formula	space group	theory	remark	result
TiScP2	R-3m	DFT-LDA	-	conventional cell volume (hexagonal axes, Z = 3) 191.6 Å³; volume per atom 15.97 Å³
GaAlO3	R3c	SevenNet-0 (machine-learned potential)	-	volume of the conventional unit cell (hexagonal axes, 30 atoms) 280.6 Å³; volume per atom 9.352 Å³
ordered Na0.25Li0.75H	Pm-3m	DFT (PBE)	-	cell volume V 78.27 Å³; number of atoms in the cell 8
GaPdLa	Pnma	r2SCAN meta-GGA	-	cell volume V 260.6 Å³; number of formula units Z 4; volume per atom 21.72 Å³
Sc3Cs2O2N2	P-3m1	r2SCAN+rVV10	-	unit cell volume (36 atoms) 1119 Å³
PtRu5	Pmmm	DFT (PBE)	-	unit cell volume 84.54 Å³; number of atoms in the cell 6
YNaSSe	R3m	SevenNet-0 (machine-learned potential)	-	cell volume V (hexagonal axes, Z = 3) 294.4 Å³; volume per atom 24.53 Å³
ScAu2Sn	I4/mmm	PET-OMAD-S (machine-learned potential)	doubtful	volume of the conventional unit cell (Z = 2) 153.0 Å³; volume per atom 19.13 Å³